Compound; Space group; System; Method; CO adsorption energy E_ads by machine-learned force field (MLFF-optimised geometry, not re-optimised with DFT) [eV]
CrSnSbO6; P42nm; (110) surface, slab: large; learned potential, on a structure that it relaxed and DFT didn't; -1.17